Simulation summary

With revTPSS, we obtain for Ti3PbO (Cmcm, orthorhombic) a magnetic moment per formula unit of 0.00 μB.

With r2SCAN+U, we obtain for Co3FeO8 (Cc) a net moment of 1.00 μB/formula unit.

With N12, we obtain for KMoOsO6 (P-31c, trigonal) (remark: doubtful; another spin order may be lower) a total spin moment per formula unit of 2.51 μB.

With DFT (r2SCAN), we obtain for RbLiPb2Te3 (R3m, rhombohedral) a total magnetic moment of 0.00 μB/formula unit.

Calculations on Zr2V3Si4 (P2_1/c, monoclinic) with DFT (r2SCAN) yield a total magnetic moment of 0.00 μB per formula unit.

With DFT (r2SCAN), we obtain for MnScSe3 (C2/m, monoclinic) a magnetic moment of 0.00 μB per formula unit.

Calculations on Bi3Sb (R3m) with r2SCAN+D4 yield a magnetic moment per formula unit of 0.00 μB.

With r2SCAN+rVV10, we obtain for Tl4SnS3 (Cc) a total spin moment of 0.00 μB/formula unit.

With hybrid DFT (HSE06), we obtain for Al2Se3 (Cmc21) a magnetic moment of 0.00 μB/formula unit.

With DFT (r2SCAN), we obtain for Th7Ir3 (P6_3mc, hexagonal) a net moment of 0.00 μB/formula unit.

Calculations on NaLi2Sr8Cu2Si4Cl5 (P2/m, monoclinic) with r2SCAN+rVV10 yield a total magnetic moment of 0.00 μB per formula unit.

With DFT (r2SCAN), we obtain for CrNi6Sb (P4/mmm, tetragonal) a net magnetic moment of 2.8 μB/formula unit.

With r2SCANh, we obtain for ZB InP a total magnetic moment of 0.00 μB/formula unit.

With DFT (r2SCAN), we obtain for NiSc8Al7F48 (R-3, rhombohedral) (remark: the magnetic order is undecided) a magnetic moment of 3.00 μB/formula unit.

Calculations on BaNi2Fe2N4 (P21/m) with DFT (r2SCAN) yield a magnetic moment per formula unit of 0.00 μB.

With DFT (r2SCAN), we obtain for FeAu3 (P4/mmm, tetragonal) a total magnetic moment of 0.00 μB per formula unit.

Calculations on TiV6O8F6 (C2/m) with DFT (r2SCAN) (remark: the magnetic order is undecided) yield a net magnetic moment of 12.00 μB per formula unit.

With r2SCAN+rVV10, we obtain for HgCdTe2 (R-3m, rhombohedral) a total spin moment of 0.00 μB per formula unit.

With r2SCAN+rVV10, we obtain for InAl2As3 (Cc, monoclinic) a total magnetic moment of 0.00 μB per formula unit.

Calculations on MgAl2SiP4 (I-42m, tetragonal) with r2SCAN+rVV10 yield a total spin moment per formula unit of 0.00 μB.

With DFT (LDA), we obtain for Mg5Rh2Pd (Immm, orthorhombic) a net moment m per formula unit of 0.00 μ_B.

With DFT (r2SCAN), we obtain for MnBe2As2 (P-3m1, trigonal) a total spin moment of 0.00 μB per formula unit.

With r2SCANh, we obtain for Li2CaSnGeTe4 (Cm, monoclinic) a magnetic moment per formula unit of 0.00 μB.

With r2SCAN+rVV10, we obtain for wurtz-kesterite Li2ZnSnS4 a magnetic moment per formula unit of 0.00 μB.

With DFT-PBEsol, we obtain for Li3Ge (Fm-3m, cubic) a net moment m per formula unit of 0.00 μ_B.

With DFT (r2SCAN), we obtain for Hf4PdAu (P4/mmm, tetragonal) a magnetic moment of 0.00 μB per formula unit.

Calculations on Sr2FeCrAsO3 (P4/nmm) with DFT (r2SCAN) yield a magnetic moment of 0.00 μB per formula unit.

Calculations on CoPt2Cu3 (Cmcm) with HSE12 (remark: another spin order may be lower) yield a net moment per formula unit of 2.39 μB.

With r2SCAN+U, we obtain for MgVO(PO4) (P-1, triclinic) a net moment m per formula unit of 2.0 μ_B.

With PBEsol+SOC, we obtain for L21 TaCo2Al a net moment per formula unit of 1.94 μB.

Calculations on BaIrPtS5O (P1, triclinic) with DFT-PBEsol (remark: another spin order may be lower) yield a magnetic moment of 0.71 μB per formula unit.

Calculations on TlMnF6 (R-3) with DFT (r2SCAN) (remark: another spin order may be lower) yield a magnetic moment per formula unit of 4.0 μB.